Computed values

When LaSbS$_{2}$Br$_{2}$ (P2$_{1}$/c) is calculated with PBE0, the cell volume V is 1468 Å³ and the number of formula units Z is 8.

We ran r2SCAN+rVV10 on CsZnPbSb (I4/mmm) and found that its conventional cell volume is 569.9 Å³ and its number of formula units Z is 4.